Computed values

Compound  Symmetry  System  Theory  Remark  Result
Ca3Mn2O7  Cmc21, orthorhombic  -  r2SCAN+U  -  F_vib(50 K) 66 meV/atom; F_vib(100 K) 65 meV/atom; F_vib(200 K) 58 meV/atom; F_vib(298 K) 43 meV/atom; F_vib(600 K) -39 meV/atom; F_vib(1000 K) -203 meV/atom
Cl2Ga2SeTe  P21, monoclinic  -  r²SCAN  -  bulk modulus K 15 GPa
ScHfFeRu  F-43m  -  r²SCAN  -  intraband plasma frequency 4.07 eV; rms electron group velocity at E_F 4.04 ×10⁵ m/s; product of electrical resistivity ρ and carrier mean free path λ 13.0 ×10⁻¹⁶ Ω m²
Y4Ga2O  P21/m  -  r²SCAN  the magnetic order is undecided  magnetic moment 0.05 μB/atom
B2GeMgO6  R-3, rhombohedral  -  HSE  -  calculated smallest direct gap 6.75 eV
Hf3Te(110) surface  I-4, tetragonal  d_slab = 7.9 Å  r2SCAN+SOC  doubtful: it includes the strain energy of another functional's geometry  surface energy γ 1.14 J m⁻²
Ir7Zn  Fm-3m, cubic  -  r²SCAN  -  electric field gradient (EFG) V_zz at zinc nuclei 0.00 ×10²¹ V/m²
Ca4Ga3Ge  Pmm2, orthorhombic  -  r²SCAN  -  real part of the relative permittivity at 633 nm 7.0; imaginary part of the relative permittivity at 633 nm 16
Co2Rh4Be2Al3  I4/mmm  double counting: fixed, bands: pbesol, kelvin: 600  PBEsol+DMFT at 600 K with a fixed double counting  -  magnetic-ion character at the poorer band edge in DMFT, set to 0 if gapless or if a wide band determines the gap 0.00 %
C12H24N2S2  P-1  -  rVV10  -  atomic volume 8.7 Å³ per atom
MoPt3  I4/mmm  -  r²SCAN  -  electric field gradient (EFG) V_zz at molybdenum nuclei 1.87 ×10²¹ V/m²; Mo quadrupolar asymmetry parameter η_Q 0.00; absolute value of the nuclear quadrupole coupling constant of molybdenum 0.997 MHz; highest pure quadrupole resonance frequency of molybdenum 0.299 MHz
Hf2RhIrGe2  Pmc21  -  r²SCAN  -  Ge 4s orbital occupancy per atom 1.3; occupied Ge 4s band centre relative to E_F -9.96 eV; Ge 4p orbital occupancy per atom 3.0; occupied Ge 4p band centre relative to E_F -4.10 eV
BrNdS(100) surface  P21/c, monoclinic  outermost layer Br, subsurface Nd  r2SCAN+rVV10  4f levels left out  energy of occupied surface states above the valence band maximum 0.10 eV; direction-averaged surface stress (tensile positive) 0.3 N/m
Ge13Ir4Yb3  Pm-3n, cubic  -  r²SCAN  -  closest Ir–Ge contact distance 2.49 Å; distance between nearest germanium atoms 2.56 Å; closest Yb–Ge contact distance 3.14 Å
SnGeO4  Cmmm  O vacancy, site 4i at 0 0.32 0  DD-RSH-CAM  further charges may be stable  transition level (2+/0) above E_v 3.84 eV; transition level (2+/0) below E_c 0.43 eV
Al3B2P5  R3m, rhombohedral  -  LDA  -  directionally averaged hole effective mass (harmonic mean) 0.350 m_0
CuLa2Se5Sn  Cmc21, orthorhombic  -  r2SCAN+rVV10  -  E_f -1.45 eV per atom
CuNiSr2  R3m, rhombohedral  -  r2SCAN+rVV10  -  closest Ni–Cu contact distance 2.41 Å; closest Sr–Cu contact distance 3.11 Å; closest Sr–Ni contact distance 3.11 Å
AgCa2IrO6  P1, triclinic  -  r²SCAN  -  T_N 245 K; magnetic transition temperature (MFA) 353 K; Weiss temperature θ_W 85 K; width of the magnon spectrum 346 meV; highest magnon speed 26 km s⁻¹; minimum spin-wave velocity 8.9 km s⁻¹
CoLaY  P21/m, monoclinic  -  r²SCAN  -  intraband plasma frequency 2.76 eV; rms electron group velocity at E_F 2.66 ×10⁵ m/s; product of electrical resistivity ρ and carrier mean free path λ 18.9 ×10⁻¹⁶ Ω m²; minimum plasma energy ħω_p 2.07 eV; maximum plasma frequency 3.56 eV; resistivity–mean free path product along the best axis 12.5 ×10⁻¹⁶ Ω m²
K4SeSO6  P3m1  -  r²SCAN  doubtful: the cell and its end members may not have kept one structure  mixing energy relative to K2SO3 and K2SeO3 in the P-3m1 structure 1.279 meV/atom
Rb2KNpS4  P2/m  -  r2SCAN+rVV10  -  energy above the hull (EAH) 61 meV/atom; cohesion energy 4.00 eV per atom; ρ_calc 4.04 g/cm3; formation energy E_f calculated with spin–orbit coupling (SOC) -1.534 eV per atom
Cr2O7Sr2  C2/m, monoclinic  -  r2SCAN+U  -  avg. spin mag. moment per Cr (own + induced) 1 μB
CsF2PuSe  Cmcm, orthorhombic  -  r2SCAN+rVV10  -  electric field gradient (EFG) V_zz at cesium nuclei -4.75 ×10²¹ V/m²; Cs quadrupolar asymmetry parameter η_Q 0.78; absolute value of the nuclear quadrupole coupling constant of cesium 0.394 MHz; highest pure quadrupole resonance frequency of cesium 0.079 MHz; electric field gradient (EFG) V_zz at selenium nuclei -3.98 ×10²¹ V/m²
CuAu  P6/mmm  -  SOGGA  -  DOS near E_F (about ±0.2 eV) 0.326 states/eV per atom
Cr4Zn2CN  P-3m1  -  r²SCAN  -  magnetic moment 0.00 μB/atom
Hf2Fe3Zn  P63/mmc  -  r2SCAN+SOC  -  m_L(Fe) with spins along the a direction 0.051 μB
Fm-3m Rb2TeCl6(111) on P42/nmc HfO2(101)  -  -  r2SCAN+rVV10  -  ideal work of separation (W_sep) 0.466 J m⁻²; minimum interfacial distance 2.76 Å; interfacial dipole energy -1.43 eV
Hf2Zr2C  P-3m1  -  GGA-PBEsol  without LO-TO splitting  highest-frequency Γ mode without LO–TO splitting 580 1/cm
C2Gd  I4/mmm, tetragonal  -  r²SCAN  -  electric field gradient (EFG) V_zz at gadolinium nuclei -24.0 ×10²¹ V/m²; Gd quadrupolar asymmetry parameter η_Q 0.00; absolute value of the nuclear quadrupole coupling constant of gadolinium 738 MHz; highest pure quadrupole resonance frequency of gadolinium 369 MHz; electric field gradient (EFG) V_zz at carbon nuclei -6.00 ×10²¹ V/m²; C quadrupolar asymmetry parameter η_Q 0.00
BN(110) (zinc blende structure) covered by Pd(001)  -  -  r2SCAN+rVV10  this method failed its lab check  separation work 1.82 J m⁻²; min(W_sep, 2γ_metal) 1.82 J m⁻²; equilibrium wetting angle θ_eq 98 °
Al5Ga4Zn2  P-1, triclinic  -  r²SCAN  -  density of electronic states at ε_F 0.32 per eV per atom